DFT results

Calculations on Ca₃Mg₅C₁₆ (calcium magnesium carbide) in No. 69 with HSE06 yield a unit cell volume of 1395 Å³ and a number of formula units Z of 4. Calculations on Pb16Tm7ScSb8O48 in C2 with r2SCANh yield a unit cell volume of 2232 Å³, a number of formula units Z of 2 and a volume per atom of 13.95 Å³. Calculations on triiron silicide (Fe₃Si) in No. 225 with PBEsol yield a unit cell volume (16 atoms) of 169.2 Å³. Calculations on YCoGa₅ intermetallic in No. 123 with PBEsol yield a unit cell volume (Z = 1) of 117.3 Å³ and a volume per atom of 16.76 Å³.